{"formula": "Nb10Ge7", "sg": "P-31m, No. 162", "xc": "DFT (r2SCAN)", "plasma energy ħω_p [eV]": 2.7, "root mean square electron velocity on the Fermi surface [×10⁶ m/s]": 0.30, "total density of states at EF (spin up + spin down) [per eV per atom]": 0.55, "Eliashberg coupling constant λ": 0.53, "transport e-ph coupling strength (λtr)": 0.53, "energy below which phonons contribute 50% of the transport coupling constant λtr [meV]": 17}
{"formula": "Sc3S4", "sg": "C2/m, No. 12", "xc": "DFT (r2SCAN)", "plasma energy ħω_p [eV]": 3.2, "root mean square electron velocity on the Fermi surface [×10⁶ m/s]": 0.51, "logarithmic moment ωln of the Eliashberg function [meV]": 25, "Allen–Dynes root-mean-square phonon frequency ω2 [meV]": 28, "product λ⟨ω²⟩ of electron-phonon coupling strength and mean-square phonon energy [meV²]": 210, "energy below which phonons contribute 50% of the EPC constant λ [meV]": 24}
{"formula": "Ca3Ni6PdB2", "sg": "R-3m, No. 166", "xc": "DFT (r2SCAN)", "plasma energy ħω_p [eV]": 2.6, "root mean square electron velocity on the Fermi surface [×10⁶ m/s]": 0.41, "total density of states at EF (spin up + spin down) [per eV per atom]": 0.21, "Eliashberg coupling constant λ": 0.12, "transport e-ph coupling strength (λtr)": 0.12, "energy below which phonons contribute 50% of the transport coupling constant λtr [meV]": 22}
{"formula": "BaIr2B2", "sg": "I4/mmm, No. 139", "xc": "PBEsol with spin–orbit coupling", "ħω_p,a [eV]": 3.4, "plasma frequency ωp along c [eV]": 2.7}